Calculated properties

With r²SCAN, we obtain for trigonal MgThUO6 (No. 163) an E_CB2 − E_CB1 of 0.00 eV, a hole mass of 1.7 mₑ, a hole density-of-states effective mass of 1.7 mₑ, a valence band effective density of states N_v at room temperature of 5.7e+19 cm⁻³ and an energy offset between the first and second valence bands of 0.28 eV.